{"formula": "AgSbS2", "sg": "Pnma", "case": "at 300 K", "xc": "r2SCAN+rVV10", "grain-interior phonon thermal conductivity parallel to a at 100 nm grain size [W m⁻¹ K⁻¹]": 0.48, "single-grain lattice thermal conductivity κ_l (b axis, 100 nm grain) [W m⁻¹ K⁻¹]": 1.2, "lattice thermal conductivity along the c axis within a single 100 nm grain [W m⁻¹ K⁻¹]": 0.47}
{"formula": "Al3Sr3N5", "sg": "P-1", "case": "at 300 K", "xc": "r2SCAN", "grain-interior phonon thermal conductivity parallel to a at 100 nm grain size [W m⁻¹ K⁻¹]": 3.3, "single-grain lattice thermal conductivity κ_l (b axis, 100 nm grain) [W m⁻¹ K⁻¹]": 3.0, "lattice thermal conductivity along the c axis within a single 100 nm grain [W m⁻¹ K⁻¹]": 3.5}